Calculations on dehydroxylated pyrophyllite (Al2O11Si4) [P-1] with r²SCAN+rVV10 yield a volume of the unit cell of 217.1 Å³, a number of formula units Z of 1 and a volume per atom of 12.77 Å³.

With HSE06, we obtain for S4SiZr [I41/a] a volume of the unit cell (Z = 4) of 446.3 Å³.

Calculations on LaPd2 [P6/mmm] with PBE yield a volume of the unit cell of 68.79 Å³, a number of formula units Z of 1 and a volume per atom of 22.93 Å³.

Calculations on In4AlPBi4 [Imm2] with PET-OMAD-S (machine-learned potential) yield a volume of the unit cell (20 atoms) of 670.6 Å³.

With HSE06+D3, we obtain for AsCa2PS6 [R3] a volume of the unit cell (hexagonal axes, 30 atoms) of 752.6 Å³.

Calculations on CoFe4NiPd2 [P4/mmm] with PBEsol yield a volume of the unit cell of 96.02 Å³ and a number of atoms in the cell of 8.

With HISS, we obtain for MnFeB2 [Imm2] (remark: doubtful: a missing or small moment may come from starting with too little spin, or none) a volume of the unit cell of 64.10 Å³ and a number of atoms in the cell of 8.

With r²SCAN+rVV10, we obtain for Se2Tb2Te [Immm] a volume of the unit cell (10 atoms) of 318.4 Å³.

Calculations on MgO2Zn [I41/amd] with PBEsol yield a volume of the unit cell of 152.6 Å³ and a number of formula units Z of 4.

Calculations on BiSbTe3 [Pmc21] with PBE+D3(BJ) yield a volume of the unit cell (Z = 4) of 649.4 Å³.

Calculations on Ge2MgSiY [P3m1] with WC yield a volume of the unit cell (Z = 1) of 105.2 Å³.

With LDA, we obtain for YScTa2O8 [P2] a volume of the unit cell of 139.2 Å³ and a number of formula units Z of 1.

With PBEsol, we obtain for Al2Co3 [P4/mmm] a volume of the unit cell of 111.2 Å³ and a number of formula units Z of 2.

Calculations on BaGe3Mg4 [P4/mmm] with PBEsol yield a volume of the unit cell of 184.2 Å³ and a number of atoms in the cell of 8.

Calculations on CaH3Li [P4/mbm] with r2SCAN yield a volume of the unit cell (10 atoms) of 95.10 Å³ and a volume per atom of 9.510 Å³.

With PET-OMat-S (machine-learned potential), we obtain for C3Ge3Si4Sn2 [Cm] a volume of the unit cell (24 atoms) of 414.7 Å³.

Calculations on GaNiZr [P-62m] with r2SCAN yield a volume of the unit cell of 139.8 Å³ and a number of atoms in the cell of 9.

Calculations on Ga3N20O56Pt [C2] with r²SCAN+rVV10 yield a volume of the unit cell of 1912 Å³ and a number of atoms in the cell of 160.

Calculations on Cd2HgSe4Zn [Pm] with Stillinger-Weber (force field) yield a volume of the unit cell (8 atoms) of 211.9 Å³.

With r²SCAN+D4, we obtain for GeSiSe3 [C2/m] a volume of the unit cell (20 atoms) of 509.6 Å³ and a volume per atom of 25.48 Å³.

With HSE06+D3, we obtain for CuGaP4Si2 [I-42m] a volume of the unit cell (Z = 2) of 285.1 Å³.

With rev-vdW-DF2, we obtain for Hf2TaNbWC5 [Cm] a volume of the unit cell (Z = 2) of 226.3 Å³.

With PBE, we obtain for nickeline (AsNi) a volume of the unit cell (4 atoms) of 58.17 Å³.

With r2SCAN, we obtain for DySc2Ru2Ir [P4/mmm] a volume of the unit cell (Z = 1) of 103.6 Å³.